Computed values

| Compound | Space group | Theory | Result |
|---|---|---|---|
| Cs2Ti2NbTe5 | P-6m2 | r²SCAN | unit cell volume 305.5 Å³; number of formula units Z 1; volume per atom 30.55 Å³ |
| Y2AuPt3 | P4mm | TM | unit-cell volume 115.4 Å³; number of atoms in the cell 6; volume per atom 19.23 Å³ |